First-principles data

Calculations on rhombohedral Br3LiRa in R-3c with r2SCAN+rVV10 yield a total spin moment of 0.00 μB/formula unit.
With HSEsol, we obtain for hexagonal CsMgSb in P6_3/mmc a total spin moment of 0.00 μB/formula unit.
With r²SCAN, we obtain for orthorhombic B2MnTa2 in Immm a total spin moment of 0.00 μB/formula unit.
With r2SCAN+rVV10, we obtain for orthorhombic BaCaGeO4 in Pnma a total spin moment of 0.00 μB/formula unit.
With r²SCAN, we obtain for tetragonal InPt4SiZn in P4/mmm a total spin moment of 0.00 μB/formula unit.
With r2SCAN+U, we obtain for CaCu3Ga2Ru2O12 in C2/m a total spin moment of 3.0 μB/formula unit.
Calculations on tetragonal Co2Ge2Pa in I4/mmm with r²SCAN yield a total spin moment of 1.14 μB/formula unit.
With PBEsol+SOC, we obtain for rhombohedral CsErTe2 in R-3m (remark: not the ground state) a total spin moment of 2.62 μB/formula unit.